First-principles data

## CaPd2I6 in C2/m
HSE06 with spin-orbit coupling results
offset of the lowest direct bandgap above the fundamental bandgap (HSE06 hybrid functional with spin–orbit interaction): 0.22 eV
HSE06 energy gap without minus with spin-orbit interaction: 0.06 eV

## Li2SrAs2 in I4/mmm
HSE06 with spin-orbit coupling results
offset of the lowest direct bandgap above the fundamental bandgap (HSE06 hybrid functional with spin–orbit interaction): 0.67 eV
HSE06 energy gap without minus with spin-orbit interaction: 0.00 eV